compound  space group  system  functional  remark  result
V$_2$Co$_3$Al intermetallic  Cmmm  -  r2SCAN meta-GGA  metallic, and in good metals electrons carry most of the heat  bulk over shear modulus 1.83; longitudinal sound speed 7.00 km/s; transverse sound speed 3.93 km/s; mean sound speed 4.38 km/s; Debye temperature 572 K; minimum lattice thermal conductivity 1.6 W/(m K)
Ta$_3$W intermetallic  Cm  -  r2SCAN meta-GGA  -  plasma frequency 7.02 eV; rms Fermi velocity 5.76 ×10⁵ m/s; resistivity times mean free path 6.08 ×10⁻¹⁶ Ω m²; lowest plasma frequency 7.00 eV; highest plasma frequency 7.04 eV; resistivity times mean free path along best axis 6.02 ×10⁻¹⁶ Ω m²
cubic dimagnesium stannide  -  holes  HSE06+SOC  -  highest power factor over relaxation time (with a coefficient of at least 100 microvolt per K, 300 K) 5.6 ×10¹⁰ W/(m K² s); highest power factor over relaxation time (with a coefficient of at least 100 microvolt per K, 600 K) 23 ×10¹⁰ W/(m K² s); highest power factor over relaxation time (with a coefficient of at least 100 microvolt per K, 900 K) 49 ×10¹⁰ W/(m K² s)
KAmO$_3$ (potassium americium oxide)  Pm-3m  -  r2SCAN shifted to the HSE06 gap  -  refractive index at long wavelengths 2.36; electronic permittivity 5.58; refractive index at 589 nm 2.57; onset of direct absorption at 1 per μm 2.63 eV; calculated onset above band gap 0.11 eV; onset of direct absorption at 10 per μm 2.77 eV